When Ba₄Sr₂O₅N in P1 (intermediate pair configuration) is calculated with PBEsol, the shortest N–N distance is 5.219 Å.